{"compound": "ordered Sn0.5Ge0.5", "space_group": "C2/m", "system": "external pressure of 2 GPa", "method": "r2SCAN meta-GGA", "atomic volume [A^3/atom]": 27.8}
{"compound": "GdGa3O6", "space_group": "C2/m", "method": "r2SCAN meta-GGA", "atomic volume [A^3/atom]": 12.6}
{"compound": "Sm2ZrS5", "space_group": "Pnma", "system": "at 300 K", "method": "r2SCAN meta-GGA", "phononic part of the thermal conductivity [W/(m·K)]": 2.9, "k_L (no isotope scattering) [W/(m·K)]": 3.0, "lattice thermal conductivity κ_L for 100 nm grains [W/(m·K)]": 2.0, "thermal diffusivity due to phonons [mm²/s]": 1.6, "constant-volume volumetric heat capacity ρc_v [MJ/(m³ K)]": 1.80, "heat-capacity-weighted mean anharmonic linewidth relative to frequency (%)": 1.7}
{"compound": "ordered GaSe0.75S0.25", "space_group": "P63mc", "system": "conduction-band electrons", "method": "HSE06+SOC", "300 K Seebeck coefficient when doped to 1e+18 carriers per cubic centimeter [μV/K]": -512, "300 K Seebeck coefficient when doped to 1e+19 carriers per cubic centimeter [μV/K]": -316, "300 K Seebeck coefficient when doped to 1e+20 carriers per cubic centimeter [μV/K]": -139, "300 K Seebeck coefficient when doped to 1e+21 carriers per cubic centimeter [μV/K]": -41}
{"compound": "α-TiNBr", "system": "valence-band holes", "method": "HSE06+SOC", "900 K Seebeck coefficient when doped to 1e+18 carriers per cubic centimeter [μV/K]": 597, "900 K Seebeck coefficient when doped to 1e+19 carriers per cubic centimeter [μV/K]": 399, "900 K Seebeck coefficient when doped to 1e+20 carriers per cubic centimeter [μV/K]": 208, "900 K Seebeck coefficient when doped to 1e+21 carriers per cubic centimeter [μV/K]": 76}
{"compound": "InBiO4", "space_group": "Cmmm", "method": "DFT (PBEsol)", "lowest Γ-point phonon frequency excluding acoustic modes (imaginary reported as negative) [cm-1]": 56.33}
{"compound": "Ba3Se2S", "space_group": "Immm", "system": "temperature: 300 K", "method": "r²SCAN+rVV10", "cutoff frequency for 50% of the phonon heat transport [cm-1]": 45, "cutoff frequency for 90% of the phonon heat transport [cm-1]": 90}
{"compound": "PTeCl9", "space_group": "Ima2", "method": "r²SCAN+rVV10", "⟨q_Bader⟩(P) [e]": 2.96, "⟨q_Bader⟩(Te) [e]": 1.86, "⟨q_Bader⟩(Cl) [e]": -0.54}